Calculated properties

Calculations on Bi2Mg3O6 (space group C2/m) with r²SCAN yield a unit cell volume of 387.6 Å³, a number of atoms in the cell of 22 and a volume per atom of 17.62 Å³. Calculations on Hg2SSe (space group R3m) with LDA yield a cell volume (hexagonal axes, 12 atoms) of 316.7 Å³. With PBEsol, we obtain for Mg4SSe3 (space group Amm2) a volume of the conventional unit cell of 403.1 Å³ and a number of formula units Z of 2. Calculations on Ba3SrU2O9 (space group C2) with r2SCAN+U yield a cell volume V of 519.6 Å³, a number of formula units Z of 2 and a volume per atom of 17.32 Å³.